Within r2SCAN+SOC, orthorhombic Fr$_2$VAs$_2$ in Ibam is found to have a V orbital magnetic moment (spin quantization axis along c) of -0.045 μ_B.

antiperovskite Mn3PdN in Pm-3m was studied in r2SCAN+SOC, where its Pd orbital magnetic moment (spin quantization axis along c) equals 0.019 μ_B and its Pd orbital moment for magnetization along the a axis equals 0.012 μ_B.

Ba2LuFeO6 in Fm-3m was studied in r2SCAN+SOC, where its O orbital moment for magnetization along [1 1 −1] equals 0.002 μ_B and its O orbital moment for magnetization along [1 −1 0] equals 0.002 μ_B.

Within r2SCAN+SOC, rhombohedral LaMnCo$_2$ in R-3m is found to have a Co orbital magnetic moment (spin quantization axis along c) of 0.074 μ_B and a Co orbital moment for magnetization along the a axis of 0.073 μ_B.